Crystal & Space group & Theory & Result \\
\hline
Nb7CrN8 & P-3m1 & SevenNet-l3i5 (machine-learned potential) & cell volume 174.1 Å³; number of atoms in the cell 16; volume per atom 10.88 Å³ \\
rocksalt magnesium sulphide & Fm-3m & DFT (PBEsol) & cell volume 138.9 Å³; number of formula units Z 4 \\
Sc2Zr2O7 & C2/m & DFT (PBEsol) & unit-cell volume 318.2 Å³; number of atoms in the cell 22; volume per atom 14.46 Å³ \\
NiCoAl4 & P3m1 & MS-B86bl & volume of the unit cell 81.87 Å³; number of formula units Z 1 \\
LiCuGa2S4 & I-42m & DFT-LDA & volume of the unit cell (16 atoms) 295.0 Å³ \\
LaAg3Al2 & Cmmm & r2SCAN meta-GGA & unit cell volume (12 atoms) 241.8 Å³; volume per atom 20.15 Å³ \\
MgZn2Se3 & P3m1 & r2SCAN meta-GGA & unit cell volume 143.0 Å³; number of formula units Z 1 \\
α-PdCl2 & Pnnm & HSE06+D3 & volume of the conventional unit cell (6 atoms) 136.0 Å³; volume per atom 22.67 Å³ \\
Tl2Pb3Se4 & C2/m & r²SCAN+rVV10 & volume of the unit cell (Z = 2) 555.8 Å³; volume per atom 30.88 Å³ \\
LuThRh8B8 & P-4m2 & r2SCAN meta-GGA & cell volume 211.7 Å³; number of formula units Z 1 \\
Rb2TlScF6 & R-3 & r2SCAN meta-GGA & conventional cell volume (hexagonal axes) 579.0 Å³; number of atoms in the cell 30 \\
ZnPbO3 & R32 & PET-OMAD-S (machine-learned potential) & unit-cell volume (hexagonal axes) 371.7 Å³; number of atoms in the cell 30 \\
K2BaO2 & P-3m1 & r2SCAN meta-GGA & unit cell volume 106.2 Å³; number of formula units Z 1; volume per atom 21.24 Å³ \\
Pb4STe3 & C2/m & DFT-LDA & unit-cell volume (16 atoms) 479.9 Å³; volume per atom 30.00 Å³ \\
potassium bismuth disulfide (KBiS2) & R3m & HSE06 hybrid DFT & unit cell volume (hexagonal axes, Z = 3) 329.4 Å³ \\
TaSnTeS2Se & Cm & rVV10 & conventional cell volume 657.7 Å³; number of formula units Z 4; volume per atom 27.40 Å³ \\